Computed values

We ran r2SCAN and r2SCAN+rVV10 on Cu₂MoSe₄ (I-42m, No. 121) and found that its largest linear electro-optic coefficient is 4.66 pm/V, its maximum electro-optic figure of merit n³r is 106 pm/V and its highest n³r normalized by the relative permittivity in the field direction is 12.6 pm/V.